First-principles data

## Tl2TiBr5Cl (I4mm, tetragonal)
r2SCAN+rVV10 results
hole effective mass mh* in the (001) plane: 1.4 mₑ
c-axis hole effective mass: 0.93 mₑ

## Ca3Pd2 (R-3)
r²SCAN results
(1/ρ)(dρ/dT) at 300 K: 0.35 % per K
ρ(77 K): 3.9 μΩ·cm
8 nm wire resistivity at 300 K along the best of three axes: 46 μΩ·cm
current-weighted MFP at 300 K: 17 nm
Drude momentum relaxation time at 300 K: 33 fs
electronic heat conductivity λe at 300 K by the Wiedemann–Franz–Lorenz law: 36 W/m·K